First-principles data

Within r2SCAN, Hf3GaN (space group Pm-3m) is found to have a density of 12.26 g/cm³, a cohesive energy of 6.17 eV/atom and a states at Fermi level of 0.566 per eV per atom.

Within r2SCAN+rVV10, C7H2F5NO (space group No. 14) is found to have a field gradient Vzz (O) of -13.4 ×10²¹ V/m², a field gradient's asymmetry (O) of 0.58, a quadrupole coupling size (O) of 8.31 MHz, a highest NQR line (O) of 2.36 MHz, a field gradient Vzz (N) of -5.59 ×10²¹ V/m² and a field gradient's asymmetry (N) of 0.44.

BaCaMo2O8 (space group No. 82) was studied in HSE06+BSE, where its binding energy of the lowest direct exciton equals 1.888 eV, its energy of the lowest bright exciton equals 3.958 eV and its refractive index at 589 nm with excitons equals 1.992.

Within PBE0, a Si–N defect pair (Si_Hf–N_i) in m-HfO2 (remark: the host may rearrange around Si_Hf–N_i(-3); N_i(-3) can rearrange into a lower defect; the host may rearrange around N_i(-3); N_i can rearrange into a lower defect) is found to have a binding energy (positive if they attract) (Si_Hf(0) + N_i(-3) → Si_Hf–N_i(-3)) of 1.67 eV.

Within MACE-MPA-0+D3(BJ) (machine-learned potential), MgGa2HfO6 (space group No. 146) (ε_[0001] = -1.5%, uniaxial) is found to have a volume of 10.5 Å³ per atom.

AcGeRuO6 (space group No. 163) was studied in r2SCAN, where its nearest neighbours (Ge–O) equals 1.90 Å, its nearest neighbours (Ru–O) equals 1.95 Å and its nearest neighbours (Ac–O) equals 2.53 Å.

Within r2SCAN, Ca3Mn2Cu2Sb4 (space group No. 164) is found to have a bulk over shear modulus of 1.57, a longitudinal sound speed of 4.35 km/s, a transverse sound speed of 2.56 km/s, a mean sound speed of 2.83 km/s, a Debye temperature of 290 K and a minimum lattice thermal conductivity of 0.62 W/(m K).

a-Hf–Si–O–N (21.7 at.% Hf, 15.1 at.% Si, 42.3 at.% O and 20.9 at.% N) was studied in r2SCAN+rVV10 (remark: a learned potential made the glass; this method failed its lab check; its conductivities tend to be low), where its Allen-Feldman thermal conductivity (100 K) equals 0.321 W/(m K), its Allen-Feldman thermal conductivity (150 K) equals 0.438 W/(m K), its Allen-Feldman thermal conductivity (200 K) equals 0.529 W/(m K), its Allen-Feldman thermal conductivity (250 K) equals 0.599 W/(m K), its Allen-Feldman thermal conductivity (400 K) equals 0.726 W/(m K) and its Allen-Feldman thermal conductivity (500 K) equals 0.770 W/(m K).

Within r2SCAN, CrTiTaS2 (space group I4mm) is found to have a density of 6.97 g/cm³, an energy above competing phases of 219 meV/atom, a cohesive energy of 5.28 eV/atom and a states at Fermi level of 0.26 per eV per atom.

Within r2SCAN + spin-orbit coupling, Pb3Bi2Te2Se4 (space group No. 166) is found to have a r2SCAN gap with the coupling of 0.08 eV.

Within r2SCAN+rVV10, Ba2GeP2 (space group P21/c) is found to have an energy above hull of 0.0 meV/atom, a cohesive energy of 4.19 eV/atom and a density of 4.62 g/cm³.

Pd3Au2Sn2 (space group R-3m) was studied in r2SCAN, where its nearest neighbours (Pd–Sn) equals 2.62 Å and its nearest neighbours (Pd–Au) equals 2.83 Å.

Within r2SCAN, Ti2TaPd9 (space group No. 123) is found to have a field gradient Vzz (Ti) of -0.77 ×10²¹ V/m², a field gradient's asymmetry (Ti) of 0.00, a quadrupole coupling size (Ti) of 4.61 MHz, a highest NQR line (Ti) of 0.987 MHz, a field gradient Vzz (Ta) of -0.52 ×10²¹ V/m² and a field gradient's asymmetry (Ta) of 0.00.

EuIr3Ge7 (space group No. 167) was studied in r2SCAN, where its field gradient's asymmetry (Eu) equals 0.00.

V3CrGa2N2 (space group No. 156) was studied in r2SCAN, where its states at the Fermi level equals 0.52 per eV per atom.

Within r2SCAN, Fe5Al6 (space group No. 71) is found to have an elastic constant (C44) of 101 GPa, an elastic constant (C55) of 97.1 GPa and an elastic constant (C66) of 90.6 GPa.

Within r2SCAN, CaMgCd4 (space group No. 12) is found to have an electrons per atom (filled shells, Cd 4d) of 10 and a band centre from the Fermi level (filled shells, Cd 4d) of -9.28 eV.

Within r2SCAN with HSE06 band edges, Mg on Ga's site in wolframite-type GaTaO4 (space group P2/c) is found to have an emission width at 300 K (electron capture at charge 0) of 0.71 eV.

Within r2SCAN, Ba2GaF8 (space group No. 2) is found to have a bulk modulus of 54 GPa.

Within r2SCAN+rVV10, Rb4Ge(P2S6)2 (space group C2/c) is found to have a field gradient Vzz (Ge) of -3.53 ×10²¹ V/m², a field gradient's asymmetry (Ge) of 0.53, a quadrupole coupling size (Ge) of 16.7 MHz and a highest NQR line (Ge) of 2.72 MHz.

C10H12AgN3O6 (space group No. 2) was studied in r2SCAN+rVV10, where its electron effective mass equals 3.60 electron masses.

Within HSE12s, Pt2CuAu (space group No. 139) (at the lattice parameters of Pt2CuZn) is found to have a density of states within about 0.2 eV of the Fermi level of 0.564 states/eV per atom and a mean Fermi velocity of 5.115 10⁵ m/s.

SnGeSb2 (space group No. 166) was studied in r2SCAN+rVV10, where its permittivity at 633 nm (ε1) equals -38 and its permittivity at 633 nm (ε2) equals 19.

V(BF4)2 (space group No. 12) was studied in r2SCAN+U+rVV10, where its elastic constant (C46) equals -4.8 GPa.